DFT results

[r2SCAN] ordered V3Ga0.25Al0.75 (space group Pmmm, no. 47): magnetic moment = 0.00 μB/atom
[PBEsol] NbInAl2 (space group I4/mmm, no. 139): cell volume per atom = 17.3 Å³/atom
[r2SCAN] LaNiCuZn2 (space group Imm2): ħω_p = 4.95 eV, Fermi velocity v_F (rms) = 5.85 ×10⁵ m/s, bulk resistivity × electron mean free path = 12.3 ×10⁻¹⁶ Ω m², lowest plasma frequency ω_p = 3.46 eV, largest principal value of ω_p = 5.59 eV, ρλ product along the best axis = 9.75 ×10⁻¹⁶ Ω m²
[r2SCAN] LiTbP4O12 (space group C2/c, no. 15) (remark: 4f levels left out): energy above the hull (EAH) = 0.0 meV/atom, density ρ = 3.61 g/cm^3
[r2SCAN] V12WSn3 (space group Pmmm, no. 47): enthalpy of formation = -0.09 eV per atom
[HSE06] a-Si4N2O5, Pt replacing Si (Pt_Si), avg. over sites (remark: this method missed its lab check in oxides; a learned potential made the glass; HSE06 spreads holes too much in silica): vertical charge transition level above the VBM, charge 0 to -1 = 2.99 eV, E_c − E_vert(0→-1) = 2.43 eV, vertical charge transition level above the VBM, charge -1 to -2 = 4.29 eV, E_c − E_vert(-1→-2) = 1.16 eV, vertical charge transition level above the VBM, charge -2 to -1 = 2.21 eV, E_c − E_vert(-2→-1) = 3.24 eV
[an estimate of Ce³⁺'s light (r2SCAN+U ΔSCF and a learned potential's force constants, scaled to measurement)] CaAlBO4 (space group Pnma): predicted energy of the 5d–4f luminescence of Ce³⁺ = 3.22 eV
[PBEsol] In2Al3N3P2 (space group R3m, no. 160): minimum optical phonon frequency ω_min at the Γ point (imaginary modes negative) = 44.03 1/cm
[PBEsol] Fe4Pt6CoNi (space group P4/mmm, no. 123), at 8 GPa: D(E) averaged from about 0.4 eV below to about 0.4 eV above E_F = 1.027 states/eV per atom, spin polarization ratio near the Fermi energy = -26.27 %, largest atomic spin magnetic moment = 2.832 μB
[r2SCAN] Ba2Si3O8 (space group P21, no. 4), (001) surface plane, O-terminated, with Ba beneath: occupied surface-state level above the bulk VBM = 1.95 eV, surface LUMO depth below the bulk conduction band minimum = 1.47 eV, directionally averaged tensile surface stress = -0.6 N/m
[r2SCAN+rVV10] MnSbS3 (space group Pnma, no. 62): avg. Bader vol. (Mn) = 10.1 Å^3, avg. Bader vol. (Sb) = 21.3 Å^3, avg. Bader vol. (S) = 24.2 Å^3
[r2SCAN] Ca2IrPtSn4 (space group Amm2, no. 38): second-order elastic constant C44 = 36.4 GPa, second-order elastic constant C55 = 35.9 GPa, second-order elastic constant C66 = 67.5 GPa
[r2SCAN] TlHP2O7 (space group P21/c): second-order elastic constant C11 = 65.0 GPa, second-order elastic constant C12 = 41.0 GPa, second-order elastic constant C13 = 41.3 GPa, second-order elastic constant C22 = 114 GPa, second-order elastic constant C23 = 53.0 GPa, second-order elastic constant C33 = 78.1 GPa
[r2SCAN] FeCo6Ga (space group P-6m2, no. 187): ħω_p = 5.11 eV, Fermi velocity v_F (rms) = 3.52 ×10⁵ m/s, bulk resistivity × electron mean free path = 9.87 ×10⁻¹⁶ Ω m², lowest plasma frequency ω_p = 4.89 eV, largest principal value of ω_p = 5.53 eV, ρλ product along the best axis = 8.93 ×10⁻¹⁶ Ω m²
[r2SCAN] ordered Sn1.5Si1.5Pb (space group Amm2, no. 38), at 1 GPa: cell volume per atom = 29.8 Å³/atom
[r2SCAN with HSE06 band edges] wurtzite GaP (space group P63mc), interstitial H, in the growth that favours it most: charge-state +1 formation energy (E_F at the VB maximum) = 1.31 eV, charge-state 0 formation energy (E_F at the VB maximum) = 2.63 eV, charge-state -1 formation energy (E_F at the VB maximum) = 3.50 eV